r2SCAN+rVV10 gives tetragonal LiCsCl2 (P4/nmm) a linear strain along a (%) per 1% increase in volume of 0.29 and a percentage change in lattice constant c for a volume change of 1% of 0.41. r2SCAN+rVV10 predicts that Ca3P2 (C2/m) has a linear strain along a (%) per 1% increase in volume of 0.61, a relative change in lattice constant b (%) for a volume expansion of 1% of 0.09 and a percentage change in lattice constant c for a volume change of 1% of 0.34. DFT (r2SCAN) gives monoclinic Ti2CoSe4 (C2/m) a linear strain along a (%) per 1% increase in volume of 0.38, a relative change in lattice constant b (%) for a volume expansion of 1% of 0.29 and a percentage change in lattice constant c for a volume change of 1% of 0.36. DFT (r2SCAN) predicts that monoclinic Ga3BN4 (Cm) has a linear strain along a (%) per 1% increase in volume of 0.28, a relative change in lattice constant b (%) for a volume expansion of 1% of 0.41 and a percentage change in lattice constant c for a volume change of 1% of 0.31. DFT (r2SCAN) gives tetragonal MnCuAs (P4/nmm) a linear strain along a (%) per 1% increase in volume of 0.44 and a percentage change in lattice constant c for a volume change of 1% of 0.12.